Computed values

| formula | symmetry | theory | ferromagnetic stabilization energy relative to the lowest competing magnetic order [meV per magnetic atom] |
|---|---|---|---|
| TiCaSe2 | R-3m | r2SCAN | -66 |